formula & space group & theory & remark & magnetic moment per formula unit [μB] \\
\hline
Heusler InMnCu₂ & - & HSE06 hybrid DFT & - & 4.5 \\
tetragonal AlMo & P4/nmm & r2SCAN meta-GGA & - & 0.00 \\
monoclinic NbMnLa₂O₆ & P2₁/c & r2SCAN+U & - & 4.0 \\
tetragonal Pd₄Ni₅ & I4/mmm & r2SCAN meta-GGA & - & 5.48 \\
hexagonal dicobalt boride & P6₃/mmc & HSE06 hybrid DFT & another spin order may be lower & 2.80 \\
trigonal MoTa₄Se₁₀ & P-3m1 & rev-vdW-DF2 & - & 0.00 \\
schiavinatoite (NbBO₄) & - & HSE06 hybrid DFT & - & 0.00 \\
orthorhombic AlGaLi₂O₄ & Pmn2₁ & r2SCAN meta-GGA & - & 0.00 \\